Calculated properties

Sr2PtAg [No. 38]
functional: r2SCAN
unit cell volume: 228.1 Å³
number of atoms in the cell: 8
volume per atom: 28.51 Å³

WRh5Al4 [No. 123]
functional: SevenNet-l3i5 (machine-learned potential)
unit cell volume (Z = 1): 139.3 Å³

Ba2CoGe2O7 [No. 113]
functional: r2SCAN
unit cell volume (24 atoms): 391.2 Å³

Ti3MoB4 [No. 38]
functional: r2SCAN
unit cell volume: 166.1 Å³
number of formula units Z: 2

CdPb4SSe4 [No. 87]
functional: PBEsol
unit cell volume: 534.9 Å³
number of formula units Z: 2

Ta18Ru7 [I4/mmm]
functional: r2SCAN
unit cell volume: 835.5 Å³
number of formula units Z: 2
volume per atom: 16.71 Å³

AsPO4 [No. 4]
functional: r2SCAN
unit cell volume (12 atoms): 155.0 Å³
volume per atom: 12.92 Å³

Hf7Te2S [No. 166]
functional: r2SCAN
unit cell volume (hexagonal axes, 30 atoms): 661.5 Å³
volume per atom: 22.05 Å³

CaB4 [Pnma]
functional: r2SCAN
unit cell volume: 197.4 Å³
number of formula units Z: 4
volume per atom: 9.870 Å³

RuPtNi2Al4 [No. 166]
functional: SevenNet-0 (machine-learned potential)
unit cell volume (hexagonal axes): 314.3 Å³
number of atoms in the cell: 24

Rb2Cu2Ti2PN3 [No. 42]
functional: PBEsol
unit cell volume: 731.5 Å³
number of atoms in the cell: 40

CaNi3AgB [No. 191]
functional: r2SCAN
unit cell volume: 162.6 Å³
number of formula units Z: 2

Ca2Ga3Si [No. 8]
functional: r2SCAN+D3(BJ)
unit cell volume: 243.3 Å³
number of atoms in the cell: 12

W3Mo2 [Fmmm]
functional: r2SCAN
unit cell volume: 316.1 Å³
number of formula units Z: 4
volume per atom: 15.80 Å³

Pb2SnTiS6 [No. 225]
functional: rVV10
unit cell volume: 950.3 Å³
number of atoms in the cell: 40

RaAgBr3 [No. 12]
functional: r2SCAN+rVV10
unit cell volume (20 atoms): 686.4 Å³